First-principles data

Within r2SCAN+rVV10 shifted to the HSE06 gap, K2Mg(CO3)2·4H2O (P21/c) is found to have a RI (589 nm, ⊥ bc plane) of 1.50, a n_b(589 nm) of 1.52 and a c-axis refractive index at 589 nm of 1.56. In experiments on it, the refractive index is 1.485 (baylissite, at 589 nm).

Li2(OH)At (Pnma) was studied in r2SCAN shifted to the HSE06 gap+SOC, where its refractive index for 589 nm light polarised parallel to the a-axis equals 1.83, its n_b(589 nm) equals 1.83 and its c-axis refractive index at 589 nm equals 1.89.

C8H12NNaO10 (P-1) was studied in r2SCAN+rVV10 shifted to the HSE06 gap, where its real part of the refractive index at 589 nm with the electric field 18° off the a axis equals 1.53, its index of refraction at 589 nm for polarization perpendicular to the ac-plane equals 1.79 and its index of refraction at 589 nm for light polarized 25° from the c-axis equals 1.81.

W3MoTe4Se4 (P-6m2) was studied in r2SCAN+rVV10 shifted to the HSE06 gap, where its refractive index perpendicular to the c axis at 589 nm equals 4.66 and its c-axis refractive index at 589 nm equals 3.69.

Within r2SCAN+rVV10 shifted to the HSE06 gap, C12H16Br2N2Na2O7S2 (C2) is found to have a n_b(589 nm) of 1.71, a real part of the refractive index at 589 nm with the electric field 7° off the a axis of 1.76 and a principal refractive index at 589 nm (axis nearly normal to the ab plane) of 1.79.

Within r2SCAN shifted to the HSE06 gap, K2TiHF7 (P2_1/m) is found to have a c-axis refractive index at 589 nm of 1.46, a n_b(589 nm) of 1.47 and a RI (589 nm, ⊥ bc plane) of 1.49.

Li2SrUCl8 (Cmmm) was studied in r2SCAN+U shifted to the HSE06 gap, where its refractive index for 589 nm light polarised parallel to the a-axis equals 1.69, its n_b(589 nm) equals 1.75 and its c-axis refractive index at 589 nm equals 1.72.

Within r2SCAN+U shifted to the HSE06 gap, Ag2Co3F8 (C2/m) is found to have an index of refraction at 589 nm for light polarized 38° from the c-axis of 1.60, a real part of the refractive index at 589 nm with the electric field 35° off the a axis of 1.61 and a n_b(589 nm) of 1.64.

HgC3NH4Cl2 (P-1) was studied in r2SCAN+rVV10 shifted to the HSE06 gap, where its real part of the refractive index at 589 nm with the electric field 10° off the a axis equals 1.81, its refractive index for 589 nm light polarised at an angle of 31° to the b-axis equals 1.83 and its index of refraction at 589 nm for light polarized 25° from the c-axis equals 1.98.

Cu2UO2(AsO4)2 (C2/m) was studied in r2SCAN shifted to the HSE06 gap, where its real part of the refractive index at 589 nm with the electric field 8° off the a axis equals 1.80, its n_b(589 nm) equals 1.89 and its principal refractive index at 589 nm (axis nearly normal to the ab plane) equals 1.90.

Pb5S2I6 (C2/m) was studied in r2SCAN shifted to the HSE06 gap+SOC, where its index of refraction at 589 nm for light polarized 12° from the c-axis equals 3.12, its real part of the refractive index at 589 nm with the electric field 20° off the a axis equals 3.18 and its n_b(589 nm) equals 3.36.

Within r2SCAN shifted to the HSE06 gap, CuHPO3·2H2O (P2_12_12_1) is found to have a refractive index for 589 nm light polarised parallel to the a-axis of 1.63, a n_b(589 nm) of 1.63 and a c-axis refractive index at 589 nm of 1.59.

Within r2SCAN shifted to the HSE06 gap+SOC, TlSb(SO4)2 (P-3) is found to have a refractive index perpendicular to the c axis at 589 nm of 1.87 and a c-axis refractive index at 589 nm of 1.90.

Within r2SCAN shifted to the HSE06 gap, Gd2USe5 (Pnma) is found to have a refractive index for 589 nm light polarised parallel to the a-axis of 3.10, a n_b(589 nm) of 3.40 and a c-axis refractive index at 589 nm of 3.16.

Ag3Bi3ZrS8 (R-3m) was studied in r2SCAN shifted to the HSE06 gap+SOC, where its refractive index perpendicular to the c axis at 589 nm equals 5.24 and its c-axis refractive index at 589 nm equals 4.28.

Within r2SCAN shifted to the HSE06 gap, Ba3Rh2WO9 (P63/mmc) is found to have a refractive index perpendicular to the c axis at 589 nm of 2.44 and a c-axis refractive index at 589 nm of 2.52.

Within r2SCAN+rVV10 shifted to the HSE06 gap, C18H16CdN14O2 (P-1) is found to have a real part of the refractive index at 589 nm with the electric field 37° off the a axis of 1.58, a refractive index for 589 nm light polarised at an angle of 45° to the b-axis of 1.92 and a refractive index at 589 nm in another direction 45° from the b axis of 2.18.

RaC2O4·H2O (C2/m) was studied in r2SCAN shifted to the HSE06 gap, where its real part of the refractive index at 589 nm with the electric field 53° off the a axis equals 1.52, its n_b(589 nm) equals 1.64 and its index of refraction at 589 nm for light polarized 21° from the c-axis equals 1.79.

Within r2SCAN shifted to the HSE06 gap, SrFePuN3 (P2_1/m) is found to have a real part of the refractive index at 589 nm with the electric field 39° off the a axis of 2.53, a n_b(589 nm) of 4.03 and an index of refraction at 589 nm for light polarized 50° from the c-axis of 4.66.

Na2B2S5 (Pnma) was studied in r2SCAN shifted to the HSE06 gap, where its refractive index for 589 nm light polarised parallel to the a-axis equals 2.15, its n_b(589 nm) equals 1.78 and its c-axis refractive index at 589 nm equals 2.26.

BaAgAuF6 (C2) was studied in r2SCAN shifted to the HSE06 gap, where its n_b(589 nm) equals 1.73, its principal refractive index at 589 nm (axis nearly normal to the ab plane) equals 2.07 and its real part of the refractive index at 589 nm with the electric field 3° off the a axis equals 3.58.

Within r2SCAN+rVV10 shifted to the HSE06 gap, RbSH (R3m) is found to have a refractive index perpendicular to the c axis at 589 nm of 1.73 and a c-axis refractive index at 589 nm of 1.72.

Within r2SCAN+U shifted to the HSE06 gap, CeCoO3 (Cmcm) is found to have a refractive index for 589 nm light polarised parallel to the a-axis of 3.00, a n_b(589 nm) of 2.81 and a c-axis refractive index at 589 nm of 2.87.

NaMg4Bi3 (R-3m) was studied in r2SCAN+rVV10 shifted to the HSE06 gap, where its refractive index perpendicular to the c axis at 589 nm equals 4.07 and its c-axis refractive index at 589 nm equals 4.26.